{"compound": "Hf3ZrO", "space_group": "P-1", "method": "r2SCAN, with independent particles", "extinction coefficient κ of the film at a wavelength of 365 nm": 2.70, "real part of the film's complex refractive index at 365 nm": 2.29}
{"compound": "Sc4NbV3Ir8Sb8", "space_group": "P-4", "method": "r2SCAN with the gap of HSE06, with independent particles", "extinction coefficient κ of the film at a wavelength of 365 nm": 2.45}